Computed values

Compound & Symmetry & Theory & Spin splitting at the conduction edge in HSE06 [meV] & Linear coefficient of the conduction edge's spin splitting in HSE06 [eV Å] & Share of Rashba's pattern in the conduction edge's spins in HSE06 [%] & Share of the conduction edge's spins on one axis in HSE06 [%] & Overall share of the conduction edge's spins on one axis in HSE06 [%] & Valley splitting of the valence edge in HSE06 [meV] \\
\hline
Rb3KSr3Bi(CO3)4SF3 & Pmm2, No. 25 & HSE06 with spin-orbit coupling & 733 & 5.98 & 9 & 79 & 79 & 0.000 \\